DFT results

Q: What does r2SCAN+U+rVV10 give for CuSr2O2IBr (I4mm)?
A: The volume per atom is 21.2 Å³/atom.

Task: estimate the vdW-DF2 result for Sn2Sr3GeF18 (R32) (remark: doubtful: it includes the strain energy of another functional's geometry).
Answer: formation enthalpy -3.20 eV atom⁻¹

Task: estimate the r²SCAN result for KH3FPO4 (P21/c).
Answer: isochoric specific heat capacity (298 K) 0.873 J/g·K

Task: estimate the r2SCAN+rVV10 result for a-Sn0.52Ga0.31W0.17Ox (remark: a learned potential made the glass).
Answer: harmonic heat capacity at 100 K 0.158 J/g·K, harmonic heat capacity at 150 K 0.236 J/g·K, harmonic heat capacity at 200 K 0.297 J/g·K, harmonic heat capacity at 250 K 0.343 J/g·K, harmonic heat capacity at 300 K 0.378 J/g·K and harmonic heat capacity at 400 K 0.424 J/g·K

Q: What does HSE give for ordered GaP0.25As0.25Sb0.5 (Pmm2)?
A: The volume per atom is 25.1 Å³/atom.

Task: estimate the r²SCAN result for tin germanide (Sn5Ge4) (R-3m).
Answer: volume per atom 28.8 Å³/atom

Task: estimate the r²SCAN result for PtCu2Zn (Pmmn).
Answer: mean Bader charge on platinum atoms -0.84 e, mean Bader charge on copper atoms 0.17 e and mean Bader charge on zinc atoms 0.51 e

Task: estimate the r2SCAN+rVV10 shifted to the HSE06 gap result for C32H22O2 (P-1).
Answer: calculated absorption onset energy minus bandgap 0.04 eV and direct absorption edge (α = 10 μm⁻¹) 2.39 eV

Q: What does r²SCAN give for Ba3CaCN4 (Pnma)?
A: The density of states effective mass for electrons is 1.1 mₑ, the Nc at 300 K is 2.8e+19 per cm³, the energy separation to the next conduction band is 0.02 eV, the hole effective mass is 12 mₑ, the DOS effective mass m*_DOS (holes) is 15 mₑ and the 300 K effective density of valence-band states NV is 1.4e+21 per cm³.

Task: estimate the r²SCAN result for a chemically disordered alloy of Cr1.5Fe1.5C (Pnma).
Answer: formation enthalpy 0.17 eV atom⁻¹

Q: What does r²SCAN give for HfCoGa2 intermetallic (I4mm)?
A: The modulus of elasticity in shear is 81.9 GPa, the Young modulus is 209 GPa, the Poisson's ratio is 0.27, the mass density is 10.5 g/cm^3, the K is 154 GPa and the universal anisotropic index is 0.23.

Task: estimate the r2SCAN+U result for rubidium lithium plutonium bromide (Rb3Li2PuBr9) (P-3m1).
Answer: largest sphere-integrated spin magnetisation 4.03 Bohr magnetons

Task: estimate the HSE result for a W substitutional on B (WB) in h-BN.
Answer: (-/2-) level relative to the valence band maximum 5.44 eV and (-/2-) level's depth below the conduction band minimum 0.07 eV

Q: What does GGA-PBEsol give for cadmium tin zinc telluride (CdSnZn2Te4) (I-4) ([001] axis strained uniaxially by +0.75%)?
A: The frequency of the lowest Γ-point optical mode (negative values denote imaginary frequencies) is 24.73 cm-1.

Task: estimate the HSE06+SOC result for electron transport in barium platinum zirconium oxide (Ba2PtZrO6) (Fm-3m).
Answer: maximum power factor per unit relaxation time (PF/τ) at 300 K 37 ×10¹⁰ W/(m K² s), maximum power factor per unit relaxation time (PF/τ) at 600 K 67 ×10¹⁰ W/(m K² s) and maximum power factor per unit relaxation time (PF/τ) at 900 K 94 ×10¹⁰ W/(m K² s)

Q: What does r²SCAN give for ordered ZrPtSn0.5Ge0.5 (Pm)?
A: The hole effective mass along the b axis is 0.67 mₑ, the mh* (13° from a*) is 0.77 mₑ and the hole mass 13° off the c-axis is 0.88 mₑ.